DFT results

We ran r2SCAN+rVV10 on HfBi (Pmmn, No. 59) and found that its magnitude of the Bi quadrupole coupling constant is 407 MHz and its Bi NQR frequency ν_NQR (highest line) is 63.9 MHz.

We ran r2SCAN+U on SrAlPuO6 (P-31c, No. 163) and found that its magnitude of the Al quadrupole coupling constant is 0.614 MHz, its Al NQR frequency ν_NQR (highest line) is 0.184 MHz, its zz component of the O electric-field-gradient tensor in its principal axis system is 4.95 ×10²¹ V/m², its EFG asymmetry parameter η at the O site is 0.45, its magnitude of the O quadrupole coupling constant is 3.07 MHz and its O NQR frequency ν_NQR (highest line) is 0.887 MHz.

We ran r2SCAN+U on Ba2CoO4 (Cmcm, No. 63) and found that its magnitude of the Co quadrupole coupling constant is 50.3 MHz and its Co NQR frequency ν_NQR (highest line) is 10.6 MHz.

We ran DFT (r2SCAN) on ThRu2B2 (Fddd) and found that its magnitude of the Ru quadrupole coupling constant is 131 MHz, its Ru NQR frequency ν_NQR (highest line) is 38.8 MHz, its zz component of the B electric-field-gradient tensor in its principal axis system is -1.02 ×10²¹ V/m², its EFG asymmetry parameter η at the B site is 0.84, its magnitude of the B quadrupole coupling constant is 0.998 MHz and its B NQR frequency ν_NQR (highest line) is 0.554 MHz.

We ran DFT (r2SCAN) on MnRuSi2 (P4/mmm) and found that its magnitude of the Ru quadrupole coupling constant is 6.03 MHz, its Ru NQR frequency ν_NQR (highest line) is 1.81 MHz, its zz component of the Si electric-field-gradient tensor in its principal axis system is 0.11 ×10²¹ V/m² and its EFG asymmetry parameter η at the Si site is 0.00.

When ScZr6In (P4/mmm, No. 123) is calculated with DFT (r2SCAN), the magnitude of the In quadrupole coupling constant is 68.6 MHz and the In NQR frequency ν_NQR (highest line) is 11.4 MHz.

When KNaGeF6 (Pnma, No. 62) is calculated with DFT (r2SCAN), the magnitude of the Na quadrupole coupling constant is 1.95 MHz, the Na NQR frequency ν_NQR (highest line) is 1.04 MHz, the zz component of the Ge electric-field-gradient tensor in its principal axis system is 1.38 ×10²¹ V/m², the EFG asymmetry parameter η at the Ge site is 0.81, the magnitude of the Ge quadrupole coupling constant is 6.54 MHz and the Ge NQR frequency ν_NQR (highest line) is 1.03 MHz.

We ran r2SCAN+U+rVV10 on CsCrI3 (Pbcn, No. 60) and found that its magnitude of the Cr quadrupole coupling constant is 24.1 MHz and its Cr NQR frequency ν_NQR (highest line) is 12.4 MHz.